Computed values

DFT-PBEsol run on AlY₃B (space group Pm-3m, No. 221) finished: magnetic moment = 0.00 μB per formula unit
DFT-r2SCAN run on La6Al11NbO28 (space group C2) finished: total magnetic moment = 0.00 μB/formula unit